Calculations on ruthenium monoboride (space group I4_1md, No. 109) with DFT-LDA yield a volume of the conventional unit cell of 78.98 Å³ and a number of formula units Z of 4.